compound	symmetry	functional	result
orthorhombic Co2VTe2	Pnma, No. 62	r2SCAN+rVV10	volume of the conventional unit cell (40 atoms) 746.0 Å³; volume per atom 18.65 Å³
rhombohedral InGa3BP5	R3m, No. 160	HSE06 hybrid DFT	volume of the conventional unit cell (hexagonal axes) 588.4 Å³; number of formula units Z 3
monoclinic Cs5F4Br	C2/m, No. 12	r2SCAN meta-GGA	volume of the conventional unit cell 635.8 Å³; number of atoms in the cell 20
rhombohedral Nb4P3N	R3m, No. 160	r2SCAN+rVV10	unit cell volume (hexagonal axes) 349.0 Å³; number of formula units Z 3
A15 V3Ge	Pm-3n, No. 223	DFT (PBE)	conventional cell volume (Z = 2) 108.2 Å³
sylvite (KCl)	-	MS2	cell volume V 250.8 Å³; number of atoms in the cell 8
Ga5InP6	P3m1	GFN1-xTB (tight binding)	volume of the conventional unit cell (12 atoms) 275.0 Å³
Ba2PuPoO6	C2/m	r2SCAN meta-GGA	volume of the conventional unit cell (Z = 2) 337.8 Å³
C54 TiSi2	-	PET-OMat-S (machine-learned potential)	unit-cell volume 339.4 Å³; number of atoms in the cell 24
cubic FeAl	Pm-3m, No. 221	HSE06 hybrid DFT	unit cell volume 26.96 Å³; number of formula units Z 1
LiBa4Ga5Se12	P-421c	r2SCAN0	volume of the conventional unit cell (Z = 2) 1223 Å³
monoclinic SnGe3Si2N8	Pm, No. 6	DFT (PBE)	cell volume V 176.4 Å³; number of formula units Z 1; volume per atom 12.60 Å³